{"compound": "monoclinic Cu2InSe2S", "space_group": "No. 9", "method": "DFT (r2SCAN)", "modulus of the sulfur nuclear quadrupole coupling e²Qq/h [MHz]": 8.05, "highest S NQR frequency [MHz]": 4.03}
{"compound": "monoclinic BiKrF7", "space_group": "No. 14", "method": "r²SCAN+rVV10", "modulus of the krypton nuclear quadrupole coupling e²Qq/h [MHz]": 1055, "highest Kr NQR frequency [MHz]": 176}
{"compound": "orthorhombic TiMnPt2", "space_group": "No. 47", "method": "DFT (r2SCAN)", "modulus of the manganese nuclear quadrupole coupling e²Qq/h [MHz]": 11.3, "highest Mn NQR frequency [MHz]": 3.20}
{"compound": "Ba6SbS2Cl3", "space_group": "C2/m", "method": "r²SCAN+rVV10", "modulus of the sulfur nuclear quadrupole coupling e²Qq/h [MHz]": 2.14, "highest S NQR frequency [MHz]": 1.07}